| compound | space group | case | method | remark | result |
|---|---|---|---|---|---|
| Y2CoNi2 | No. 71 | - | DFT (r2SCAN) | - | density of states at the Fermi level 0.64 per eV per atom |
| Cs2WBr6 | No. 225 | - | r²SCAN+U+rVV10 shifted to the HSE06 gap | - | static index of refraction (electronic only) 2.05; ε_inf 4.21; refractive index at 589 nm 2.33; photon energy hν at the 1 per micron onset of direct absorption 1.45 eV; calculated E_onset − Eg 0.19 eV |
| NbSe2 | No. 194 | - | hybrid DFT (HSE06) | - | calculated single-layer band gap 0.50 eV |
| Ta3AsP6O24 | R3 | - | DFT (r2SCAN) | - | wavenumber of the most intense infrared band 932 cm-1; absolute infrared intensity of the most intense band 12891 km/mol; combined IR intensity of all vibrational modes 50750 km/mol; maximum polar-mode LO frequency ωLO 1259 cm-1 |
| CoOs on amorphous HfO2 | - | - | DFT (r2SCAN) | a learned potential made the glass | vacuum work function of the separated metal slab 4.732 eV; unrelaxed work of separation 2.420 J/m^2 |
| TlNpO3(TeO3) | No. 1 | - | DFT (r2SCAN) | - | energy above hull (E_hull) 152 meV per atom; E_coh 4.63 eV atom⁻¹; volumetric mass density 6.45 g/cm^3; ΔEf with SOC -1.773 eV atom⁻¹ |
| Ni6CuAu | No. 13 | 2 + 2 superlattice | DFT (r2SCAN) | doubtful: differences from other cells or methods may come from unequal k-meshes, smearings or other settings | net spin moment 0.49 Bohr magnetons per atom |
| AuSnSb | No. 216 | - | TASK | - | ⟨vF⟩ 6.668 10⁵ m/s |
| SrNbV2O8 | No. 164 | - | hybrid DFT (HSE06) | - | calculated band gap in one spin channel 4.50 eV |
| K2Ba2O3 | No. 12 | - | DFT (r2SCAN) | - | calculated smallest direct gap 1.73 eV |
| Y2TeSe2 | Immm | N on Se's site | r²SCAN+rVV10 with HSE06 band edges | further charges may be stable | unpaired-spin count for q = 0 1; unpaired-spin count for q = -1 0.00 |
| corundum-type Ga2O3 | - | N-on-O substitution (N_O), in the growth that favours it most | r²SCAN with HSE06 band edges | - | defect formation energy at the valence band maximum (q = +2) -0.07 eV; defect formation energy at the valence band maximum (q = 0) 2.65 eV; defect formation energy at the valence band maximum (q = -1) 4.97 eV |